Computed values

According to DFT (PBEsol), PtRhAl2 [I-4m2] has a lowest optical phonon at the zone centre (negative if imaginary) of 110.4 cm⁻¹.
According to PET-MAD-S 1.6 (machine-learned potential), M'-yttrium tantalate (+4.5% [010]/[100] shear strain) has a lowest optical phonon at the zone centre (negative if imaginary) of 114.3 cm⁻¹.
According to DFT (PBEsol), Ta3Rh5 [Cmmm] (+0.8% biaxial strain in the (001) plane) has a lowest optical phonon at the zone centre (negative if imaginary) of 102.2 cm⁻¹.
At the r2SCAN meta-GGA level, Ta₃Mn₃Ir₃Al₂Tl [Imm2] (under biaxial strain of -0.75% in the (001) plane) shows a lowest optical phonon at the zone centre (negative if imaginary) of 96.57 cm⁻¹.